DFT results

- Mg0.875Cu0.125O (Fm-3m), random alloy: DFT-r2SCAN ΔHf -2.67 eV atom⁻¹
- C7H7N5S (C2/c): r2SCAN+rVV10 ΔHf 0.04 eV atom⁻¹